DFT results

With HSE06, we obtain for CrBrCl [Cm] a theoretical direct band gap of 3.25 eV.

Calculations on In5Hf2 [P4/mbm] with r²SCAN yield a Tc (μ* = 0.10) of 0.00 K and a Tc (μ* = 0.16) of 0.00 K.